DFT-HSE06 run on ordered Cd0.8Zn0.2S (#44) finished: cell volume (20 atoms) = 486.5 Å³, volume per atom = 24.32 Å³
DFT-PBEsol run on AlPbO3 (#162) finished: cell volume = 149.9 Å³, number of formula units Z = 2
SevenNet-0+D3(BJ) (machine-learned potential) run on Cd2Hg2SeTe2S (#8) finished: cell volume = 987.4 Å³, number of atoms in the cell = 32, volume per atom = 30.85 Å³
DFT (LDA) run on Al2PdAu (#225) finished: cell volume (16 atoms) = 233.8 Å³
DFT-r2SCAN run on KHf2PbSe6 (#15) finished: cell volume = 1166 Å³, number of atoms in the cell = 40
r2SCAN+rVV10 run on LuAuS2 (#166) finished: cell volume (hexagonal axes, 12 atoms) = 295.1 Å³, volume per atom = 24.59 Å³
DFT-r2SCAN run on Ru5Pt (#189) finished: cell volume (Z = 1) = 82.56 Å³, volume per atom = 13.76 Å³
DFT (LDA) run on SrCaNH (Imma) finished: cell volume (Z = 8) = 538.1 Å³, volume per atom = 16.82 Å³
rVV10 run on NbPt4Se8Te2 (#156) finished: cell volume (15 atoms) = 349.3 Å³
r2SCAN+rVV10 run on SiAs2Se5 (#14) finished: cell volume = 860.5 Å³, number of atoms in the cell = 32
DFT-r2SCAN run on Cu2CdSnSe2S2 (#5) finished: cell volume = 365.0 Å³, number of formula units Z = 2
PET-MAD-S 1.6 (machine-learned potential) run on LiZnPTe4 (#82) finished: cell volume (Z = 2) = 440.8 Å³
PBE+SOC run on rock-salt HfC (Fm-3m) finished: cell volume (Z = 4) = 100.3 Å³
r2SCAN+rVV10 run on C3H2N6O2 (P212121) finished: cell volume (52 atoms) = 559.5 Å³
r2SCAN+rVV10 run on C11H9ClN2 (#2) finished: cell volume (Z = 2) = 451.3 Å³
DFT (LDA) run on RbAsF4 (#5) finished: cell volume (Z = 2) = 201.2 Å³, volume per atom = 16.77 Å³